When CaAuIn (#62) is calculated with r²SCAN, the absolute value of eQV_zz/h at the indium nucleus is 137 MHz and the maximum indium nuclear quadrupole resonance (NQR) frequency is 22.0 MHz.
We ran r2SCAN+U on Lu₂Co(SO₄)₂(TeO₃)₂ (#2) and found that its absolute value of eQV_zz/h at the sulfur nucleus is 1.21 MHz and its maximum sulfur nuclear quadrupole resonance (NQR) frequency is 0.689 MHz.
When barite-type CaSO₄ (#62) is calculated with r²SCAN, the absolute value of eQV_zz/h at the sulfur nucleus is 0.652 MHz and the maximum sulfur nuclear quadrupole resonance (NQR) frequency is 0.329 MHz.
When SrCuBi₂ (#139) is calculated with r2SCAN+rVV10, the absolute value of eQV_zz/h at the copper nucleus is 0.372 MHz and the maximum copper nuclear quadrupole resonance (NQR) frequency is 0.186 MHz.
When CrSb(SeO₃)₄ (#14) is calculated with r2SCAN+U, the absolute value of eQV_zz/h at the antimony nucleus is 72.0 MHz and the maximum antimony nuclear quadrupole resonance (NQR) frequency is 21.1 MHz.
We ran r²SCAN on Mg₄Ni₂GaAl (#187) and found that its absolute value of eQV_zz/h at the aluminum nucleus is 15.6 MHz and its maximum aluminum nuclear quadrupole resonance (NQR) frequency is 4.69 MHz.
When HoCo₂Ge₂ (#139) is calculated with r²SCAN, the absolute value of eQV_zz/h at the germanium nucleus is 36.3 MHz and the maximum germanium nuclear quadrupole resonance (NQR) frequency is 6.05 MHz.
We ran r²SCAN on Zr₂CuGa₂ (#127) and found that its absolute value of eQV_zz/h at the copper nucleus is 12.1 MHz, its maximum copper nuclear quadrupole resonance (NQR) frequency is 6.06 MHz, its principal component of the electric field gradient at the gallium site is -6.20 ×10²¹ V/m², its η of the EFG at Ga is 0.14, its absolute value of eQV_zz/h at the gallium nucleus is 25.6 MHz and its maximum gallium nuclear quadrupole resonance (NQR) frequency is 12.9 MHz.
When Tl₂HfI₄Cl₂ (#12) is calculated with r2SCAN+rVV10, the absolute value of eQV_zz/h at the chlorine nucleus is 7.45 MHz and the maximum chlorine nuclear quadrupole resonance (NQR) frequency is 3.77 MHz.
We ran r²SCAN on V₂NiAu (#123) and found that its absolute value of eQV_zz/h at the nickel nucleus is 4.04 MHz and its maximum nickel nuclear quadrupole resonance (NQR) frequency is 2.02 MHz.
When C₁₃H₁₄BN₃O (#1) is calculated with r2SCAN+rVV10, the absolute value of eQV_zz/h at the oxygen nucleus is 9.85 MHz and the maximum oxygen nuclear quadrupole resonance (NQR) frequency is 2.72 MHz.
When Li₄BeN₂ (#166) is calculated with r²SCAN, the absolute value of eQV_zz/h at the nitrogen nucleus is 0.485 MHz and the maximum nitrogen nuclear quadrupole resonance (NQR) frequency is 0.364 MHz.
When HgCrSbCl₆ (#149) is calculated with r2SCAN+U+rVV10, the absolute value of eQV_zz/h at the antimony nucleus is 32.3 MHz, the maximum antimony nuclear quadrupole resonance (NQR) frequency is 9.69 MHz, the principal component of the electric field gradient at the chlorine site is -12.1 ×10²¹ V/m², the η of the EFG at Cl is 0.34, the absolute value of eQV_zz/h at the chlorine nucleus is 23.9 MHz and the maximum chlorine nuclear quadrupole resonance (NQR) frequency is 12.2 MHz.
We ran r2SCAN+rVV10 on CaMg₂At₆ (#12) and found that its absolute value of eQV_zz/h at the magnesium nucleus is 0.351 MHz and its maximum magnesium nuclear quadrupole resonance (NQR) frequency is 0.094 MHz.
We ran r²SCAN on La₂Au₆Ga (#164) and found that its absolute value of eQV_zz/h at the gallium nucleus is 5.34 MHz and its maximum gallium nuclear quadrupole resonance (NQR) frequency is 2.67 MHz.
We ran r²SCAN on ScZn2 (Imma) and found that its absolute value of eQV_zz/h at the zinc nucleus is 17.9 MHz and its maximum zinc nuclear quadrupole resonance (NQR) frequency is 5.37 MHz.